DFT results

formula	symmetry	system	method	remark	result
BiNaGeS₃	P2₁/m	-	r2SCAN+rVV10	-	energy above the hull (EAH) 82 meV/atom; E_coh per atom 3.45 eV/atom; density 4.40 g/cc; spin-orbit-corrected formation energy per atom -0.560 eV/atom
bismuth orthosilicate	I4̄3d	negative charge carriers (e⁻)	HSE06 + SOC	-	peak τ-scaled power factor σS²/τ at 300 K 9.0 ×10¹⁰ W/(m K² s); peak τ-scaled power factor σS²/τ at 600 K 9.9 ×10¹⁰ W/(m K² s); peak τ-scaled power factor σS²/τ at 900 K 10 ×10¹⁰ W/(m K² s)
MnFe₃B₂	Fmm2	-	PBEsol	-	softest optical mode frequency at q = 0 (negative if unstable) 185.3 cm⁻¹
ScS₂	C2/m	-	r2SCAN	-	bulk modulus K 50 GPa
SnGa₃	Fm3̄m	-	r2SCAN	-	DOS(EF) 0.45 per eV per atom
BeCd3Te4	P-43m	Se substituting for Te, 1 in 16	HSE06	-	computed largest spacing between adjacent energy levels near the Fermi level 1.977 eV; computed HOMO-LUMO energy gap ΔEHL 1.977 eV
Ag₃Cu₂Sc₃	P6̄2m	-	r2SCAN	-	elastic shear modulus 36.5 GPa; Young's modulus 96.7 GPa; negative ratio of transverse to axial strain 0.32; density 6.76 g/cc; K 90.0 GPa; AU 0.25
YCe₂Tl₃S₆	C2/m	-	r2SCAN+rVV10	-	nearest-neighbour bond length d(Y–S) 2.76 Å; nearest-neighbour bond length d(Ce–S) 2.85 Å; nearest-neighbour bond length d(Tl–S) 3.21 Å
Al₂Ag₂TeS₃	C2	F-for-S substitution, site 4c at 0.25 0.29 0.7, in the growth that favours it most	r2SCAN with HSE06 band edges	-	formation energy with the Fermi level at midgap 1.30 eV
Li₇P₃S₁₁	P1̄	-	r2SCAN	-	effective electron mass at 23° to the a* axis 1.2 mₑ; me* at 12° from [011] 1.6 mₑ; me* at 13° from [110] 4.1 mₑ
Ca2AgGaTe4	I-42m	-	r2SCAN+rVV10	-	density 4.35 g/cc; energy above the convex hull of competing phases 229 meV/atom; E_coh per atom 3.47 eV/atom
CsHgScTe3	Cmcm	(010) surface	band alignment in G0W0 (on r2SCAN's bands)	about 1.8 eV more on a face of like energy	E_vac − E_VBM at the G0W0 level 3.21 eV; EA (G0W0, most stable surface) 1.31 eV
Ru₂Ni	Cmcm	-	r2SCAN	-	Ni 3d contribution to N(EF) in states per eV per Ni atom 1.03; Ru 4d contribution to N(EF) in states per eV per Ru atom 1.07
V₂O₁₁Se₂	C2/c	vanadium interstitial	HSE06	-	(+3/+1) charge transition level above the VBM 1.60 eV; (+3/+1) charge transition level below the CBM 2.14 eV; (+1/0) charge transition level above the VBM 2.41 eV; (+1/0) charge transition level below the CBM 1.32 eV; (0/−1) charge transition level above the VBM 2.96 eV; (0/−1) charge transition level below the CBM 0.78 eV
AgSnAsS4	Imma	-	r2SCAN	-	bulk modulus K 69 GPa
Mg₂AsN₃	Cmc2₁	at 600 K	r2SCAN	-	median mean free path (MFP) of heat-conducting phonons 50 nm; median speed of heat-carrying phonons 4.3 km/s; median τph (heat carriers) 10 ps